Calculated properties

r2SCAN+U gives NpSc2MnO8 (Cmmm) a ΔE_hull of 60 meV/atom and a volumetric mass density of 5.97 g/cm^3.
r²SCAN gives Pd25Ge9 (P-3) a shear modulus of elasticity of 36.5 GPa, a Young's modulus (Y) of 102 GPa, a Poisson's ratio (μ) of 0.40, a volumetric mass density of 10.9 g/cm^3, a bulk modulus of 170 GPa and a universal anisotropy index A^U of 0.11.
r²SCAN gives La2YIr9 (R-3m) an EFG asymmetry parameter η at the La site of 0.00, a principal EFG component V_zz at the Y site of 9.98 ×10²¹ V/m² and an EFG asymmetry parameter η at the Y site of 0.00.
Experimentally, CrS (C2/c) has an ordered moment of 3.4 μB (for Cr, 77 K). LAK gives CrS (P63/mmc) (remark: not the ground state) a N(E) within ~0.2 eV of E_F of 0.422 states/eV per atom, a near-E_F spin polarization of 99.28 % and a highest spin moment of any atom of 3.852 μB.
r²SCAN predicts that GaCuTi6 (P4/mmm) has a volume scaling exponent of the magnetic moment of 4.29 and a bulk modulus of 114 GPa.
r²SCAN gives Hg2Na3 (P4_2/mnm) an incompressibility of 19 GPa.
r2SCAN+rVV10 predicts that PuBrCl3 (Cmcm) has a ΔE_hull of 59 meV/atom, a cohesive energy per atom of 3.78 eV atom⁻¹, a volumetric mass density of 4.75 g/cm^3 and a formation energy E_f calculated with spin–orbit coupling (SOC) of -1.974 eV atom⁻¹.
r2SCAN with HSE06 band edges gives Zr vacancy in Sr2Zr7O16 (R-3) (site 18f at 0.0 0.37 0.89, in the growth that favours it most) a defect formation energy at the valence band maximum (q = +4) of 3.25 eV, a defect formation energy at the valence band maximum (q = +3) of 2.98 eV, a defect formation energy at the valence band maximum (q = +1) of 4.43 eV, a defect formation energy at the valence band maximum (q = 0) of 5.91 eV, a defect formation energy at the valence band maximum (q = -1) of 7.67 eV and a defect formation energy at the valence band maximum (q = -3) of 11.71 eV.
r2SCAN with HSE06 band edges predicts that Ca vacancy in rhombohedral Ca3SiO5 (R3m) (site 9b at 0.17 0.83 0.78) (remark: The perfect crystal gains by a distortion that a defect or a carrier set off in another calculation, so it is probably unstable at 0 K, and these numbers are for the undistorted form) has a (-1/-2) charge transition level above the VBM of 1.47 eV and a (-1/-2) charge transition level below the CBM of 3.35 eV.
r2SCAN+rVV10 gives CeCs2AsS3Cl2 (Pnma) a barycentre of the filled part of the As 4s band referenced to the valence band edge E_v of -11.31 eV, a 4p-projected electron count per As site in the occupied bands of 2.8, a 3p-projected electron count per S site in the occupied bands of 4.6, a barycentre of the filled part of the S 3p band referenced to the valence band edge E_v of -3.08 eV, a 3p-projected electron count per Cl site in the occupied bands of 5.6 and a barycentre of the filled part of the Cl 3p band referenced to the valence band edge E_v of -3.49 eV.
r2SCAN with spin–orbit coupling predicts that Pb3Se2Cl2 (C2/m) has a valence-band spin splitting Δ_v of 0.00 meV, a valence-band spin-splitting strength α_v of 0.00 eV Å, a conduction-electron spin splitting of 0.00 meV and a spin-splitting strength α in the conduction band of 0.00 eV Å.
r²SCAN gives AgMoBaP3 (C222_1) a heat of formation of -0.51 eV atom⁻¹.
r2SCAN+rVV10 predicts that cubic aluminum(111) grown on rhombohedral bismuth telluride (0001) (remark: this method failed a lab check: work of separation) has an interface separation energy of 0.46 J m⁻².
r2SCAN+rVV10 predicts that SrNaI3 (P-6) has a principal EFG component V_zz at the Na site of -0.36 ×10²¹ V/m², an EFG asymmetry parameter η at the Na site of 0.00, a modulus of the sodium nuclear quadrupole coupling e²Qq/h of 0.915 MHz, a position of the highest-frequency peak in the sodium NQR spectrum of 0.458 MHz, a principal EFG component V_zz at the Sr site of -3.49 ×10²¹ V/m² and an EFG asymmetry parameter η at the Sr site of 0.00.
r2SCAN with spin–orbit coupling predicts that holes in MgZnSe2 (Pna21) has a S (300 K, doping 1e+18 cm⁻³) of 553 μV K⁻¹, a S (300 K, doping 1e+19 cm⁻³) of 356 μV K⁻¹, a S (300 K, doping 1e+20 cm⁻³) of 171 μV K⁻¹ and a S (300 K, doping 1e+21 cm⁻³) of 51 μV K⁻¹.
r2SCAN+rVV10 predicts that rhombohedral lithium tantalate (11-20) grown on trigonal CaCd2Sb2(10-11) has a shortest interatomic distance across the interface of 2.24 Å.
PET-OMAD-S (machine-learned potential) gives Ca4Zn2N2BiSb (P4/mmm) (P4/mmm ordered phase, 100% dissimilar pairs) a volume per atom of 19.6 Å^3/atom.
r2SCAN+rVV10 predicts that P-3m1 MgBr2(0001) on C2/c Bi2Se3O10(110) has an interface separation energy of 0.14 J m⁻², a shortest interatomic distance across the interface of 3.14 Å and a potential step due to the interface dipole of -0.03 eV.
mBEEF gives InCu (Cmcm) a computed band-gap energy of 0.00 eV.
r2SCAN with spin–orbit coupling predicts that electrons in Y4Al2O9 (P21/c) has a S (900 K, doping 1e+18 cm⁻³) of -548 μV K⁻¹, a S (900 K, doping 1e+19 cm⁻³) of -351 μV K⁻¹ and a S (900 K, doping 1e+20 cm⁻³) of -166 μV K⁻¹.
r²SCAN gives LiNa2H2At (I4/mmm) an a-axis length of 4.511 Å, a lattice constant c of 11.00 Å, a volumetric mass density of 3.930 g/cm^3, a mean nearest-neighbour distance of 2.294 Å, an average distance from Na to its 2 nearest neighbors of 2.402 Å and an average distance from Li to its 2 nearest neighbors of 1.924 Å.
r²SCAN predicts that CuPt3Ca2As4 (P-4m2) has an avg. Bader charge (Ca) of 1.47 e, an avg. Bader charge (Pt) of -0.83 e, an avg. Bader charge (Cu) of 0.18 e and an avg. Bader charge (As) of -0.16 e.
HSE06 with spin–orbit coupling gives n-type carriers in Ti2CaO5 (Pmmn) a S (900 K, doping 1e+18 cm⁻³) of -704 μV K⁻¹, a S (900 K, doping 1e+19 cm⁻³) of -505 μV K⁻¹, a S (900 K, doping 1e+20 cm⁻³) of -308 μV K⁻¹ and a S (900 K, doping 1e+21 cm⁻³) of -118 μV K⁻¹.
r2SCAN+rVV10 predicts that Ba6AsS4 (Cmcm) has a shear modulus of elasticity of 19.9 GPa, a Young's modulus (Y) of 50.6 GPa, a Poisson's ratio (μ) of 0.27, a volumetric mass density of 4.44 g/cm^3, a bulk modulus of 36.6 GPa and a universal anisotropy index A^U of 0.43.
HSE06 gives Ti on Ta's site in Bi4Ta2O11 (P-1) (site 2i at 0.42 0.7 0.69) a (-1/-2) charge transition level above the VBM of 3.54 eV and a (-1/-2) charge transition level below the CBM of 0.51 eV.
HSE06 with spin–orbit coupling gives electrons in MgCd2Se2S (Cmc21) a S (600 K, doping 1e+18 cm⁻³) of -364 μV K⁻¹, a S (600 K, doping 1e+19 cm⁻³) of -178 μV K⁻¹ and a S (600 K, doping 1e+20 cm⁻³) of -55 μV K⁻¹.
r²SCAN predicts that MnCaNI (Pmmn) has a largest atomic magnetic moment of 3.53 μB, a saturation magnetic polarisation J_s of 0.00 T and an energy advantage of parallel spin alignment over the best alternative arrangement of -481 meV per magnetic atom.
r²SCAN predicts that RhZnF6 (R-3) has a T_CW of 0.37 K.
HSE06 gives a chlorine vacancy in CdCON2H4Cl2 (P-1) (Wyck. 2i, x/a = 0.29, y/b = 0.5, z/c = 0.68) a (+1/-1) charge transition level above the VBM of 3.26 eV and a (+1/-1) charge transition level below the CBM of 1.99 eV.
r²SCAN predicts that VRhMnSe4 (P1) has a volume per atom of 19.9 Å^3/atom.
r²SCAN predicts that AgAlS2O8 (C2/m) has a bulk-to-shear modulus ratio of 2.12, a longitudinal speed of sound of 4.90 km s⁻¹, a transverse acoustic velocity of 2.64 km s⁻¹, an average sound speed v_avg of 2.95 km s⁻¹, a T_Debye of 382 K and a theoretical minimum κ_L of 1.1 W/(m·K).
r²SCAN predicts that Ag2MgSb (I4/mmm) has a density of states at the Fermi level with spin-orbit coupling of 0.27 per eV per atom.